Simulation summary

[DFT (r2SCAN)] Al5Lu5MgO18Si (space group P21, #4): unit cell volume = 579.0 Å³, number of formula units Z = 2
[r2SCAN+rVV10] GeLi2Se3 (space group Cc, #9): unit cell volume (Z = 4) = 556.6 Å³, volume per atom = 23.19 Å³
[DFT-PBEsol] Cr3Fe2S8 (space group R3m, #160) (remark: doubtful): unit cell volume (hexagonal axes) = 616.5 Å³, number of atoms in the cell = 39
[r2SCAN+rVV10] Ca2NpTe6Tl3 (space group C2/m, #12): unit cell volume (24 atoms) = 823.2 Å³
[DFT (r2SCAN)] V3Ru (space group Immm): unit cell volume (8 atoms) = 105.3 Å³
[MACE-MPA-0 (machine-learned potential)] Al3In2NP4 (space group Cm, #8): unit cell volume = 402.4 Å³, number of atoms in the cell = 20
[DFT-PBEsol] ScGa2AlO6 (space group Cm): unit cell volume = 218.5 Å³, number of atoms in the cell = 20, volume per atom = 10.92 Å³
[rVV10] HgS2Sn (space group Amm2, #38): unit cell volume = 193.6 Å³, number of atoms in the cell = 8
[DFT-PBE] N2O3P2Sr (space group Cm, #8): unit cell volume (Z = 2) = 219.2 Å³, volume per atom = 13.70 Å³
[revTPSS] O1-LiS2Ti: unit cell volume = 62.42 Å³, number of atoms in the cell = 4
[DFT (LDA)] Co2MgTa (space group Fm-3m, #225) (remark: doubtful): unit cell volume = 203.5 Å³, number of atoms in the cell = 16
[WC] AuH6Rb2Tl (space group Fm-3m, #225): unit cell volume (40 atoms) = 603.4 Å³, volume per atom = 15.09 Å³
[HSE06+D3] BaSb2Zn2 (space group Pnma, #62): unit cell volume (Z = 4) = 525.4 Å³
[hybrid DFT (HSE06)] Li2HfBr2I4 (space group C2/m): unit cell volume (Z = 2) = 696.3 Å³, volume per atom = 38.68 Å³
[hybrid DFT (HSE06)] ZnGaAlS2O2 (space group C2): unit cell volume = 232.4 Å³, number of atoms in the cell = 14
[PET-OMAD-S (machine-learned potential)] BaPb3 (space group Pm-3m, #221): unit cell volume = 127.9 Å³, number of atoms in the cell = 4, volume per atom = 31.99 Å³
[DFT (r2SCAN)] BeLu2O4 (space group Pnma, #62): unit cell volume = 345.2 Å³, number of atoms in the cell = 28
[PBEsol+D3(BJ)] AlGa3Te6 (space group P1, #1): unit cell volume = 289.9 Å³, number of formula units Z = 1, volume per atom = 28.99 Å³
[DFT (LDA)] Cu2HgSiSSe3 (space group Cm): unit cell volume (16 atoms) = 336.7 Å³, volume per atom = 21.04 Å³
[DFT (r2SCAN)] BaSrZn (space group P4/mmm): unit cell volume = 243.8 Å³, number of atoms in the cell = 6
[PET-OMat-S (machine-learned potential)] Ag2VNbO6 (space group R3): unit cell volume (hexagonal axes, 30 atoms) = 364.7 Å³
[PW91] Cd2Pb2S3Se (space group P3m1, #156): unit cell volume (8 atoms) = 249.5 Å³
[r2SCAN+SOC] MoSiW2 (space group Ama2, #40): unit cell volume (Z = 4) = 235.9 Å³
[mBEEF] PdAg4Zn4 (space group I4/mmm): unit cell volume = 280.4 Å³, number of atoms in the cell = 18
[DFT (r2SCAN)] BiRhS (space group Pca21, #29): unit cell volume = 237.4 Å³, number of formula units Z = 4
[r2SCAN+rVV10] Cl6MnTcTl2 (space group C2/m, #12): unit cell volume = 472.6 Å³, number of formula units Z = 2, volume per atom = 23.63 Å³
[DFT (r2SCAN)] Co2InSc (space group Fm-3m, #225): unit cell volume = 246.6 Å³, number of atoms in the cell = 16, volume per atom = 15.41 Å³
[DFT (r2SCAN)] La2N10OSi6Sr (space group P4bm, #100): unit cell volume = 502.0 Å³, number of formula units Z = 2, volume per atom = 12.55 Å³
[PET-OMAD-S (machine-learned potential)] PtZn (space group P63/mmc, #194): unit cell volume (4 atoms) = 65.33 Å³, volume per atom = 16.33 Å³
[DFT (r2SCAN)] Ba2BiMgO6 (space group Fm-3m, #225): unit cell volume = 581.2 Å³, number of formula units Z = 4
[DFT (LDA)] TeTi (space group I41md, #109): unit cell volume (8 atoms) = 162.4 Å³, volume per atom = 20.30 Å³
[DFT (LDA)] As2Mg (space group I4122, #98): unit cell volume = 275.2 Å³, number of atoms in the cell = 12